NaCa2Ga4 (space group Immm); MACE-MPA-0 (machine-learned potential) (remark: doubtful: it relaxed to a cell whose proportions differ from the given one's by over 8%); volume of the unit cell: 330.4 Å³; number of atoms in the cell: 14
BaSrO2 (space group P4/mmm); SevenNet-l3i5+D3(BJ) (machine-learned potential); volume of the unit cell: 78.33 Å³; number of formula units Z: 1
Pt5GaP (space group P4/mmm); r2SCAN; volume of the unit cell (Z = 1): 105.8 Å³; volume per atom: 15.11 Å³
TaAu (space group P4/mmm); HSE06; volume of the unit cell: 34.62 Å³; number of atoms in the cell: 2